Q: What does r2SCAN with HSE06 band edges give for N substituting for O (N_O) in monoclinic AuAsOS in #4 (2a site (0.3, 0.63, 0.62), most favorable growth conditions for the defect) (remark: further charges may be stable)?
A: The ΔEf(q = 0) with the Fermi energy at the VBM is 2.73 eV and the ΔEf(q = -1) with the Fermi energy at the VBM is 3.75 eV.

Q: What does r2SCAN+rVV10 give for tetragonal ZrRa₂Se₄ in #139?
A: The density-of-states mass of conduction electrons is 0.86 m₀, the NC (300 K) is 2e+19 cm⁻³, the energy separation to the next conduction band is 0.86 eV, the mh* is 0.92 m₀, the mdh* is 2.9 m₀ and the effective density of states in the valence band at 300 K is 1.2e+20 cm⁻³.

Q: What does hybrid DFT (HSE06) give for tetragonal Pb₄CdS₅ in #139?
A: The calculated E_gap is 1.20 eV.

Q: What does hybrid DFT (HSE06) give for monoclinic Np₂UNa₃N₆ in #12?
A: The calculated smallest valence-to-conduction band separation at the same k-point is 0.74 eV.

Q: What does DFT (r2SCAN) give for ScMg3Pd3 in R3m?
A: The Sc 3d electron count per atom (filled states) is 1.8, the barycentre of the filled part of the Sc 3d band referenced to the Fermi energy is -2.59 eV, the Pd 4d electron count per atom (filled states) is 9.5 and the barycentre of the filled part of the Pd 4d band referenced to the Fermi energy is -3.62 eV.

Task: estimate the DFT (r2SCAN) result for monoclinic InNb in #11.
Answer: volume-normalised absorption cross-section of a small spherical particle in water over 400–700 nm 11 μm²/μm³ and volume-normalised absorption cross-section of a small spherical particle in water over 700–1350 nm 4.7 μm²/μm³

Task: estimate the DFT (r2SCAN) result for kuksite (Pb₃Zn₃TeO₁₄P₂).
Answer: P-site Vzz -1.69 ×10²¹ V/m², ηQ(P) 0.00, Te-site Vzz 0.171 ×10²¹ V/m² and ηQ(Te) 0.00

Task: estimate the hybrid DFT (HSE06) result for Pb substituting for Ag (Pb_Ag) (8-fold site) in monoclinic Ag₄Rb₂S₃ in #12 (x_Pb = 12.5%).
Answer: calculated max. energy gap near EF 0.702 eV and calculated energy separation between the highest filled and lowest empty states 0.000 eV

Q: What does hybrid DFT (HSE06) give for vanadium substituting for Al in amorphous Al₅₀N₅₀ (mean value for the sites sampled) (remark: this method missed its lab check in oxides; a learned potential made the glass)?
A: The Et − EV, vertical transition -1 → 0 is 2.37 eV and the vertical defect level below Ec, charge state -1 to 0 is 1.14 eV.

Q: What does r2SCAN+rVV10 give for rhombohedral BiNa₂RbCl₆ in #146?
A: The Rb-site Vzz is 2.64 ×10²¹ V/m², the ηQ(Rb) is 0.00, the absolute value of the nuclear quadrupole coupling constant of rubidium is 8.53 MHz, the maximum rubidium nuclear quadrupole resonance (NQR) frequency is 4.27 MHz, the Bi-site Vzz is -4.10 ×10²¹ V/m² and the ηQ(Bi) is 0.00.

Task: estimate the DFT (r2SCAN) result for Mg3NbRh4 in Pmmm.
Answer: mean imaginary dielectric constant ε₂ due to interband transitions at wavelengths of 800 to 2500 nm 36

Q: What does DD-RSH-CAM give for F on the O site (F_O) in monoclinic Hg₂AsO₄F in #15 (Wyckoff position 8f (0.09, 0.06, 0.14))?
A: The (+/0) charge transition level above the VBM is 3.72 eV and the (+/0) charge transition level below the CBM is 0.03 eV.